According to r²SCAN, Yb(BH4)2 in P42/m has an energy above hull of 14 meV/atom, a cohesive energy of 3.38 eV/atom, a density of 3.54 g/cm³ and a formation energy with spin-orbit coupling of -0.363 eV/atom.

At the r2SCAN+rVV10 level, C24H38Cu4I6N4O4 in P-1 shows a hole mass (at 20° from b) of 7.5 m_e and a hole mass (at 13° from a) of 38 m_e.

According to r²SCAN, Au1 Ca4 Mg1 in F-43m has a field gradient Vzz (Mg) of -0.50 ×10²¹ V/m², a field gradient's asymmetry (Mg) of 0.00, a quadrupole coupling size (Mg) of 2.40 MHz and a highest NQR line (Mg) of 0.721 MHz.

At the r2SCAN shifted to the HSE06 gap level, Ba2 Cs1 I1 O6 in R-3 shows an onset of direct absorption at 1 per μm of 5.11 eV, a calculated onset above band gap of 0.61 eV, an onset of direct absorption at 10 per μm of 5.95 eV, a direct absorption at 589 nm of 0.00 per μm and an efficiency of an ideal solar cell 0.5 μm thick by direct absorption of 0.0 %.

At the r²SCAN level, Cu1 F4 Sr1 in I4/mcm shows a bulk modulus of 74 GPa.

At the r²SCAN level, Au1 Sb2 Zr6 in P-62m shows an absorption of a small sphere in water (400 to 700 nm) of 16 μm²/μm³ and an absorption of a small sphere in water (700 to 1350 nm) of 4.5 μm²/μm³.

At the HSEsol level, ordered Mg₀.₅Hg₀.₅PbP₂ in I-4 shows a calculated smallest direct gap of 0.191 eV.

According to HSE06, TlReCl6 in C2/c has a calculated band gap of 0.41 eV.